Computed values

Crystal & Space group & Method & Result \\
\hline
BaLa2YRu & P4/mmm & DFT-r2SCAN & cell volume (5 atoms) 182.0 Å³ \\
SnRbCsF₆ & P3m1 & SevenNet-l3i5+D3(BJ) (machine-learned potential) & unit cell volume (9 atoms) 167.4 Å³ \\
NaV3O7 & C2 & DFT-r2SCAN & unit-cell volume 275.4 Å³; number of atoms in the cell 22 \\
LaRh & Cmcm & DFT-r2SCAN & cell volume (Z = 4) 189.0 Å³; volume per atom 23.62 Å³ \\